DFT results

RhAu2Zn3 (P4/mmm) by SOGGA → conventional cell volume 86.44 Å³, number of atoms in the cell 6, volume per atom 14.41 Å³
MnB2O4 (I-4) by HSE06 → conventional cell volume 121.5 Å³, number of atoms in the cell 14, volume per atom 8.680 Å³
KLiPdF6 (P312) by r2SCAN → conventional cell volume (9 atoms) 135.6 Å³
Zr4Tl2C3 (P-3m1) by r2SCAN → conventional cell volume 154.0 Å³, number of atoms in the cell 9
ferroelectric LiTaO3 (R3c) by PBE0 → conventional cell volume (hexagonal axes) 315.0 Å³, number of formula units Z 6, volume per atom 10.50 Å³
V3Co3Ga2 (Pn-3m) by PBEsol → conventional cell volume (16 atoms) 188.3 Å³
LuAgIn (P-62m) by r2SCAN → conventional cell volume 198.1 Å³, number of formula units Z 3
RuIrTe6 (P-1) by r²SCAN+rVV10 → conventional cell volume (8 atoms) 200.6 Å³
zinc-blende ZnSe by LDA → conventional cell volume 172.4 Å³, number of atoms in the cell 8, volume per atom 21.55 Å³
LaCo2Pt3 (Cmmm) by HSE06 → conventional cell volume (Z = 2) 212.9 Å³
Mo2Ti3Hf2N7 (R3m) by PET-OMat-S (machine-learned potential) → conventional cell volume (hexagonal axes, 42 atoms) 433.9 Å³
InLiO (P4/mmm) by PBEsol → conventional cell volume (Z = 1) 39.63 Å³